Simulation summary

| Crystal | Symmetry | Theory | Remark | Result |
|---|---|---|---|---|
| NaK2Rb2F5 | C2/m, monoclinic | PET-MAD-S 1.6+D3(BJ) (machine-learned potential) | - | unit cell volume (20 atoms) 368.9 Å³ |
| wurtzite cadmium selenide | P63mc, hexagonal | GGA-PBEsol | - | unit cell volume 112.1 Å³; number of formula units Z 2 |
| Cs3PaSn2S6 | C2/m, monoclinic | r²SCAN+rVV10 | - | unit cell volume 723.6 Å³; number of atoms in the cell 24 |
| Cu2Ge | Fm-3m, cubic | SevenNet-l3i5 (machine-learned potential) | - | unit cell volume (Z = 4) 184.4 Å³ |
| La3SbS6 | Cmc21, orthorhombic | r²SCAN+rVV10 | - | unit cell volume 1084 Å³; number of atoms in the cell 40 |
| Eu2Cu12P7 | P-3 | PBE+U | - | unit cell volume (21 atoms) 307.9 Å³ |
| Sr2(O2)F2 | C2/m, monoclinic | r2SCAN meta-GGA | - | unit cell volume 186.1 Å³; number of formula units Z 2 |
| Bi2CuFeO6 | R3 | r²SCAN+U | - | unit cell volume (hexagonal axes) 362.7 Å³; number of formula units Z 3; volume per atom 12.09 Å³ |
| CaMn2N2 | P-3m1, trigonal | r2SCAN meta-GGA | - | unit cell volume (Z = 1) 63.15 Å³ |
| Au5In2Sb2 | P-3m1, trigonal | r2SCAN meta-GGA | - | unit cell volume 203.8 Å³; number of atoms in the cell 9; volume per atom 22.64 Å³ |
| low cristobalite (silica) | - | MACE-MPA-0 (machine-learned potential) | - | unit cell volume 186.1 Å³; number of atoms in the cell 12; volume per atom 15.51 Å³ |
| Mg7Zn | P-6m2, hexagonal | r2SCAN meta-GGA | - | unit cell volume 169.6 Å³; number of formula units Z 1; volume per atom 21.20 Å³ |
| Rb2KYF6 | Fm-3m, cubic | r2SCAN meta-GGA | - | unit cell volume (40 atoms) 809.6 Å³ |
| Ti2MoN3 | Immm, orthorhombic | GGA-PBE | - | unit cell volume 117.2 Å³; number of formula units Z 2 |
| ordered MnSe0.125Te0.875 | P3m1, trigonal | r2SCAN meta-GGA | not the ground state | unit cell volume (16 atoms) 505.3 Å³; volume per atom 31.58 Å³ |
| barium hafnium sulfide | R-3c, rhombohedral | r2SCAN meta-GGA | - | unit cell volume (hexagonal axes) 740.8 Å³; number of formula units Z 6; volume per atom 24.69 Å³ |